First-principles data

With BEEF-vdW, on RPBE's structures, we obtain for alpha-Rh$_2$As(110) (slab: large) a BEEF-vdW hydrogen adsorption energy E$_{ads}$ of -0.29 eV, a BEEF-vdW sulfur adsorption energy E$_{ads}$ of -1.10 eV and a ΔE_H* − ΔE_S* from BEEF-vdW of 0.81 eV.